First-principles data

When ordered Sc$_{0.25}$Al$_{0.75}$N (Cm) (at a temperature of 600 K) is calculated with DFT (r2SCAN), the lattice thermal conductivity (a) is 32 W/(m K), the lattice thermal conductivity (b) is 45 W/(m K) and the lattice thermal conductivity (c) is 31 W/(m K).
When B4 Cr1 Ni2 (Immm) is calculated with r2SCAN + SOC, the magnetic anisotropy constant is 0.33 MJ/m³ and the magnetic anisotropy energy is 0.11 meV per magnetic atom.
We ran r2SCAN+rVV10 on Se2 Ta3 Te4 (C2/m) and found that its exfoliation energy is 25.91 meV/Å².
We ran hybrid DFT (HSE06) on Ag1 Cu1 Zr4 (P4/mmm) and found that its lowest optical phonon at the zone centre (negative if imaginary) is 74.51 cm⁻¹.
When N$_{O}$–H$_{i}$ in bixbyite Sc$_2$O$_3$ is calculated with DFT (r2SCAN), the binding energy (positive if they attract) (N_O(+2) + H_i(+1) → N_O–H_i(+3)) is -0.30 eV, the binding energy (positive if they attract) (N_O(-1) + H_i(+1) → N_O–H_i(0)) is 1.53 eV and the binding energy (positive if they attract) (N_O(-1) + H_i(-1) → N_O–H_i(-2)) is -0.18 eV.
When As1 B1 Hf2 (Cmcm) is calculated with DFT-PBEsol, the lowest optical phonon at the zone centre (negative if imaginary) is 65.45 cm⁻¹.
When C$_4$H$_5$N$_3$O$_2$ (P1) is calculated with SOGGA, the calculated smallest direct gap is 2.366 eV.
We ran DFT (r2SCAN) on B1 Mg2 (R3m) and found that its reflectance (450 nm) is 84 %, its reflectance (550 nm) is 84 %, its reflectance (633 nm) is 85 % and its reflectance (650 nm) is 85 %.
We ran DFT (r2SCAN) on CuMgO2 (I41/amd) (at 300 K) and found that its cubic forces at classical thermal displacements percent of harmonic is 17, its four phonon percent of heat carrying phonons scattering is 5 and its tunnelling percent of conductivity is 4.
We ran DFT (r2SCAN) on C3 Fe17 Tm2 (R-3m) and found that its mean Bader basin volume (Tm) is 14.4 Å³, its mean Bader basin volume (Fe) is 12.4 Å³ and its mean Bader basin volume (C) is 10.6 Å³.
We ran r2SCAN+rVV10 on CsGaSnTe3 (Cmcm) and found that its reflectance (450 nm) is 35 %, its reflectance (550 nm) is 31 %, its reflectance (633 nm) is 34 % and its reflectance (650 nm) is 34 %.
We ran r2SCAN+U on ordered Mg$_{0.5}$Cd$_{0.5}$CoF$_4$ (Cmmm) and found that its net moment is 0.00 μB per atom.
When tetragonal TiAl$_3$(101) deposited on rhombohedral Sb$_2$TeSe$_2$(0001) is calculated with r2SCAN+rVV10 (remark: this method failed a lab check: work of separation), the work of separation is 1.63 J/m².
We ran DFT (r2SCAN) on K1 Na1 O1 (P4/nmm) and found that its rms displacement along one axis at 298 K (K) is 0.157 Å, its rms displacement along one axis at 298 K (Na) is 0.115 Å and its rms displacement along one axis at 298 K (O) is 0.112 Å.
We ran r2SCAN+rVV10 on amorphous 63.9Al$_2$O$_3$–36.1TiO$_2$ (mol%) (remark: a learned potential made the glass) and found that its density is 3.347 g/cm³, its Young's modulus is 145.814 GPa, its mean coordination of the cations is 4.848, its mean bond length is 1.844 Å and its formation energy is -3.229 eV/atom.
We ran DFT (r2SCAN) on Ti5Ge2Si2 (Cmce) and found that its nearest neighbours (Si–Si) is 2.41 Å, its nearest neighbours (Ti–Si) is 2.56 Å and its nearest neighbours (Ti–Ge) is 2.60 Å.
We ran r2SCAN+rVV10, against HSE06's band edges on a Ge$_{Te}$ center in ordered GeTe$_{0.25}$Se$_{0.75}$ (Pmn2$_1$) and found that its defect's acceptor level, above the valence-band top is 0.16 eV and its defect's deepest level, from the nearer band edge is 0.19 eV.
We ran DFT (r2SCAN) on Cu1 Rh1 Y1 (Cmcm) and found that its absorption of a small sphere in water (400 to 700 nm) is 15 μm²/μm³ and its absorption of a small sphere in water (700 to 1350 nm) is 5.8 μm²/μm³.
We ran DFT (r2SCAN) on B4 Os3 Sc1 (Cmcm) and found that its net moment is 0.00 μB per atom.
We ran DFT (r2SCAN) on TiFe3Co8Ge4 (Pm-3m) and found that its net moment is 1.25 μB per atom.
When β-Al1.5In0.25Ga0.25O3/β-Al0.75In0.5Ga0.75O3 on β-Ga2O3(010) is calculated with a dielectric-dependent hybrid + SOC (remark: this method failed a lab check: barrier for holes), the hole barrier from the first layer into the second is -0.217 eV.
When O9 P3 Y1 (C222$_1$) is calculated with r2SCAN shifted to the HSE06 gap, the refractive index at 589 nm (along a) is 1.65, the refractive index at 589 nm (along b) is 1.64 and the refractive index at 589 nm (along c) is 1.61.
When a P$_{Zn}$ center in chalcopyrite ZnSiP$_2$ is calculated with hybrid DFT (HSE06), the transition level above valence band (0/-1) is 1.56 eV and the transition level below conduction band (0/-1) is 0.43 eV.
When Y4ScSi3 (I4/mcm) is calculated with DFT (r2SCAN) (remark: the magnetic order is undecided), the largest atomic moment is 0.33 μB, the magnetisation is 0.12 T and the size of the spin polarisation at Fermi level is 32 %.